First-principles data

orthorhombic La₄BiNS₂ in No. 63 by r²SCAN+rVV10 => mean ε2 over 800–2500 nm (interband only, no Drude term) 11
tetragonal V₂CoNiIr₂Al₂ in No. 115 by r2SCAN => mean ε2 over 800–2500 nm (interband only, no Drude term) 27
monoclinic Y₈As₃S₄ in No. 12 by r2SCAN => mean ε2 over 800–2500 nm (interband only, no Drude term) 25
orthorhombic LaInGa in No. 74 by r2SCAN => mean ε2 over 800–2500 nm (interband only, no Drude term) 19
trigonal Ca₃Ni₂Cu₂P₄ in No. 164 by r2SCAN => mean ε2 over 800–2500 nm (interband only, no Drude term) 13
orthorhombic RhIrIn₂ in No. 47 by r2SCAN => mean ε2 over 800–2500 nm (interband only, no Drude term) 18
monoclinic TiTaS₃ in No. 11 by r2SCAN => mean ε2 over 800–2500 nm (interband only, no Drude term) 27
tetragonal Sr₂MgReO₆ in No. 87 by r2SCAN => mean ε2 over 800–2500 nm (interband only, no Drude term) 0.28
Zr4Cu3As8 in P-4m2 by r2SCAN => mean ε2 over 800–2500 nm (interband only, no Drude term) 28
Cu3GeSe2S2 in C2 by r2SCAN => mean ε2 over 800–2500 nm (interband only, no Drude term) 5.0
orthorhombic Y₃Pt₃InSn₂ in No. 38 by r2SCAN => mean ε2 over 800–2500 nm (interband only, no Drude term) 15
tetragonal Nb₅B₂Sb in No. 140 by r2SCAN => mean ε2 over 800–2500 nm (interband only, no Drude term) 41
tetragonal NdZn₁₁ in No. 141 by r2SCAN => mean ε2 over 800–2500 nm (interband only, no Drude term) 45
tetragonal ZrCrSi in No. 139 by r2SCAN => mean ε2 over 800–2500 nm (interband only, no Drude term) 31
trigonal YAl₂Si₂ in No. 164 by r2SCAN => mean ε2 over 800–2500 nm (interband only, no Drude term) 16
AgCuGe2Te4 in Fmm2 by r²SCAN+rVV10 => mean ε2 over 800–2500 nm (interband only, no Drude term) 7.1
monoclinic Nb₂NiSe₄S₂ in No. 12 by r²SCAN+rVV10 => mean ε2 over 800–2500 nm (interband only, no Drude term) 5.1
orthorhombic Ni₅PtAl₆ in No. 65 by r2SCAN => mean ε2 over 800–2500 nm (interband only, no Drude term) 9.0
La2FePtN in P4/mmm by r2SCAN => mean ε2 over 800–2500 nm (interband only, no Drude term) 22
orthorhombic PdCu₂Au₂ in No. 36 by r2SCAN => mean ε2 over 800–2500 nm (interband only, no Drude term) 20
monoclinic Ta₂NiGe in No. 11 by r2SCAN => mean ε2 over 800–2500 nm (interband only, no Drude term) 32
monoclinic Pd₂Pt₃Ga in No. 12 by r2SCAN => mean ε2 over 800–2500 nm (interband only, no Drude term) 54
Ta5Ge3C in P63/mcm by r2SCAN => mean ε2 over 800–2500 nm (interband only, no Drude term) 44
hexagonal Hf₆NiGa₂ in No. 189 by r2SCAN => mean ε2 over 800–2500 nm (interband only, no Drude term) 27
1T''-NbTe₂ by r²SCAN+rVV10 => mean ε2 over 800–2500 nm (interband only, no Drude term) 20
orthorhombic NbRuSi in No. 62 by r2SCAN => mean ε2 over 800–2500 nm (interband only, no Drude term) 34
tetragonal Co₃RhAl₄ in No. 123 by r2SCAN => mean ε2 over 800–2500 nm (interband only, no Drude term) 25
tetragonal CaCo₂B₂ in No. 139 by r2SCAN => mean ε2 over 800–2500 nm (interband only, no Drude term) 26
orthorhombic Sr₂Ag₃Al₅ in No. 72 by r2SCAN => mean ε2 over 800–2500 nm (interband only, no Drude term) 34
orthorhombic Hf₆MoZn₅ in No. 65 by r2SCAN => mean ε2 over 800–2500 nm (interband only, no Drude term) 24
Y6Ge2TeSe3 in C2/m by r²SCAN+rVV10 => mean ε2 over 800–2500 nm (interband only, no Drude term) 7.3
Hf2AuAl2 in P4/mbm by r2SCAN => mean ε2 over 800–2500 nm (interband only, no Drude term) 22